DFT results

| compound | symmetry | case | theory | thermopower S with 1e+18 carriers/cm³ at 600 K [uV/K] | thermopower S with 1e+19 carriers/cm³ at 600 K [uV/K] | thermopower S with 1e+20 carriers/cm³ at 600 K [uV/K] | thermopower S with 1e+21 carriers/cm³ at 600 K [uV/K] |
|---|---|---|---|---|---|---|---|
| Sc4Zr3O12 | P1 | electrons | HSE06 + spin-orbit coupling | -740 | -542 | -344 | -157 |